Calculations on amorphous Si50La21Ti19Al10 oxide with r²SCAN+rVV10 (remark: a learned potential made the glass) yield a mean Born effective charge (BEC) on aluminum atoms of 2.84 e, a mean Born effective charge (BEC) on lanthanum atoms of 4.05 e, a mean Born effective charge (BEC) on oxygen atoms of -1.95 e, a mean Born effective charge (BEC) on silicon atoms of 3.39 e and a mean Born effective charge (BEC) on titanium atoms of 4.16 e.